First-principles data

compound	symmetry	theory	result
monoclinic HfZrNiP	P2$_{1}$/m	r²SCAN	stiffness coefficient c$_{11}$ 324 GPa; stiffness coefficient c$_{12}$ 108 GPa; stiffness coefficient c$_{13}$ 98.6 GPa; stiffness coefficient c$_{22}$ 289 GPa; stiffness coefficient c$_{23}$ 123 GPa; stiffness coefficient c$_{33}$ 256 GPa
Nb3BAs	Cmcm	r²SCAN	stiffness coefficient c$_{11}$ 325 GPa; stiffness coefficient c$_{12}$ 146 GPa; stiffness coefficient c$_{13}$ 130 GPa; stiffness coefficient c$_{22}$ 231 GPa; stiffness coefficient c$_{23}$ 171 GPa; stiffness coefficient c$_{33}$ 368 GPa
cubic SrTiF$_{6}$	Fm$\bar{3}$m	r²SCAN	stiffness coefficient c$_{11}$ 142 GPa; stiffness coefficient c$_{12}$ 9.5 GPa; stiffness coefficient c$_{44}$ 6.1 GPa
Ag4PdF7	P1	r²SCAN	stiffness coefficient c$_{11}$ 73.1 GPa; stiffness coefficient c$_{12}$ 60.1 GPa; stiffness coefficient c$_{13}$ 53.5 GPa; stiffness coefficient c$_{22}$ 80.2 GPa; stiffness coefficient c$_{23}$ 62.8 GPa; stiffness coefficient c$_{33}$ 94.2 GPa
KMnO4	Pnma	r²SCAN	stiffness coefficient c$_{11}$ 33.9 GPa; stiffness coefficient c$_{12}$ 18.9 GPa; stiffness coefficient c$_{13}$ 13.4 GPa; stiffness coefficient c$_{22}$ 29.5 GPa; stiffness coefficient c$_{23}$ 8.9 GPa; stiffness coefficient c$_{33}$ 43.2 GPa
cubic K2LiAlF6	Fm-3m	r²SCAN	stiffness coefficient c$_{11}$ 80.5 GPa; stiffness coefficient c$_{12}$ 46.4 GPa; stiffness coefficient c$_{44}$ 47.7 GPa
MnNi3	I4/mmm	r²SCAN	stiffness coefficient c$_{11}$ 258 GPa; stiffness coefficient c$_{12}$ 148 GPa; stiffness coefficient c$_{13}$ 157 GPa; stiffness coefficient c$_{33}$ 267 GPa; stiffness coefficient c$_{44}$ 145 GPa; stiffness coefficient c$_{66}$ 140 GPa
C16H10CdCl2N10S2	P-1	r2SCAN+rVV10	stiffness coefficient c$_{44}$ 5.4 GPa; stiffness coefficient c$_{55}$ 9.0 GPa; stiffness coefficient c$_{66}$ 8.4 GPa; stiffness coefficient c$_{14}$ 0.0 GPa; stiffness coefficient c$_{15}$ -2.5 GPa; stiffness coefficient c$_{16}$ 3.7 GPa
AgTeO3	P21/c	r²SCAN	stiffness coefficient c$_{46}$ -4.0 GPa
hexagonal La$_{2}$Ni$_{2}$GeSi	P$\bar{6}$m2	r²SCAN	stiffness coefficient c$_{11}$ 141 GPa; stiffness coefficient c$_{12}$ 92.8 GPa; stiffness coefficient c$_{13}$ 62.5 GPa; stiffness coefficient c$_{33}$ 133 GPa; stiffness coefficient c$_{44}$ 32.4 GPa
monoclinic MgMn$_{4}$O$_{8}$	Pc	r2SCAN+U	stiffness coefficient c$_{11}$ 219 GPa; stiffness coefficient c$_{12}$ 73.7 GPa; stiffness coefficient c$_{13}$ 111 GPa; stiffness coefficient c$_{22}$ 220 GPa; stiffness coefficient c$_{23}$ 109 GPa; stiffness coefficient c$_{33}$ 184 GPa
monoclinic KDy$_{2}$Cl$_{7}$	P2$_{1}$/c	r2SCAN+rVV10	stiffness coefficient c$_{44}$ 5.6 GPa; stiffness coefficient c$_{55}$ 1.5 GPa; stiffness coefficient c$_{66}$ 11.5 GPa; stiffness coefficient c$_{15}$ -0.1 GPa; stiffness coefficient c$_{25}$ -0.6 GPa; stiffness coefficient c$_{35}$ -2.3 GPa
tetragonal SrIr$_{4}$Ga$_{2}$Ge$_{4}$	I$\bar{4}$2m	r²SCAN	stiffness coefficient c$_{11}$ 263 GPa; stiffness coefficient c$_{12}$ 64.2 GPa; stiffness coefficient c$_{13}$ 107 GPa; stiffness coefficient c$_{33}$ 295 GPa; stiffness coefficient c$_{44}$ 106 GPa; stiffness coefficient c$_{66}$ 58.8 GPa
orthorhombic ScCu	Pnma	r²SCAN	stiffness coefficient c$_{44}$ 36.6 GPa; stiffness coefficient c$_{55}$ 20.0 GPa; stiffness coefficient c$_{66}$ 48.4 GPa
Ag3F2	I4/mmm	r²SCAN	stiffness coefficient c$_{11}$ 148 GPa; stiffness coefficient c$_{12}$ 63.8 GPa; stiffness coefficient c$_{13}$ 82.7 GPa; stiffness coefficient c$_{33}$ 139 GPa; stiffness coefficient c$_{44}$ 1.3 GPa; stiffness coefficient c$_{66}$ 0.7 GPa
Ba5Mg4Ag4	I4/m	r²SCAN	stiffness coefficient c$_{16}$ 1.4 GPa
monoclinic Ag$_{2}$MnP$_{2}$S$_{6}$	C2/c	r2SCAN+rVV10	stiffness coefficient c$_{11}$ 115 GPa; stiffness coefficient c$_{12}$ 53.3 GPa; stiffness coefficient c$_{13}$ 14.9 GPa; stiffness coefficient c$_{22}$ 119 GPa; stiffness coefficient c$_{23}$ 14.7 GPa; stiffness coefficient c$_{33}$ 44.0 GPa
gamma-glycine (C2H5O2N)	P31	r2SCAN+rVV10	stiffness coefficient c$_{15}$ -1.7 GPa
tetragonal Mg$_{2}$CdZn$_{2}$S$_{5}$	I$\bar{4}$m2	r²SCAN	stiffness coefficient c$_{11}$ 108 GPa; stiffness coefficient c$_{12}$ 34.0 GPa; stiffness coefficient c$_{13}$ 57.2 GPa; stiffness coefficient c$_{33}$ 88.4 GPa; stiffness coefficient c$_{44}$ 32.8 GPa; stiffness coefficient c$_{66}$ 13.9 GPa
tetragonal LaIr$_{2}$P$_{2}$	P4/nmm	r²SCAN	stiffness coefficient c$_{11}$ 285 GPa; stiffness coefficient c$_{12}$ 140 GPa; stiffness coefficient c$_{13}$ 129 GPa; stiffness coefficient c$_{33}$ 304 GPa; stiffness coefficient c$_{44}$ 99.9 GPa; stiffness coefficient c$_{66}$ 100 GPa
Ti2RhPt9	P4/mmm	r²SCAN	stiffness coefficient c$_{11}$ 353 GPa; stiffness coefficient c$_{12}$ 209 GPa; stiffness coefficient c$_{13}$ 201 GPa; stiffness coefficient c$_{33}$ 356 GPa; stiffness coefficient c$_{44}$ 120 GPa; stiffness coefficient c$_{66}$ 136 GPa
Ti6O	Cmmm	r²SCAN	stiffness coefficient c$_{11}$ 230 GPa; stiffness coefficient c$_{12}$ 73.0 GPa; stiffness coefficient c$_{13}$ 51.7 GPa; stiffness coefficient c$_{22}$ 288 GPa; stiffness coefficient c$_{23}$ 73.6 GPa; stiffness coefficient c$_{33}$ 303 GPa
triclinic K$_{3}$ReO$_{2}$(CN)$_{4}$	P$\bar{1}$	r²SCAN	stiffness coefficient c$_{45}$ 0.0 GPa; stiffness coefficient c$_{46}$ 0.0 GPa; stiffness coefficient c$_{56}$ 1.1 GPa
monoclinic Ti$_{4}$C$_{3}$	C2/m	r²SCAN	stiffness coefficient c$_{44}$ 141 GPa; stiffness coefficient c$_{55}$ 135 GPa; stiffness coefficient c$_{66}$ 124 GPa; stiffness coefficient c$_{15}$ -4.1 GPa; stiffness coefficient c$_{25}$ 1.6 GPa; stiffness coefficient c$_{35}$ -11.7 GPa